Calculated properties

Formula & Space group & Case & Method & Result \\
\hline
Zr₂MnZn & P4/mmm & - & DFT-HSE06 & density of states within about 0.2 eV of the Fermi level 0.629 states/eV per atom; mean Fermi velocity 3.562 10⁵ m/s; shear modulus (Hill average) 68.89 GPa; Young's modulus (Hill average) 175.7 GPa; elastic constant C11 229.6 GPa; elastic constant C12 71.48 GPa \\
ordered MoGe₀.₅Si₁.₅ & C2 & - & HSE03+SOC & density of states within about 0.2 eV of the Fermi level 0.139 states/eV per atom \\
BaRu3Cu2 & P6/mmm & - & DFT (LDA) & density of states within about 0.2 eV of the Fermi level 1.126 states/eV per atom \\
CuZnO₂ & P3m1 & ε_[11̄00] = +1%, uniaxial & r2SCAN+rVV10 & density of states within about 0.2 eV of the Fermi level 0.677 states/eV per atom; mean Fermi velocity 2.180 10⁵ m/s \\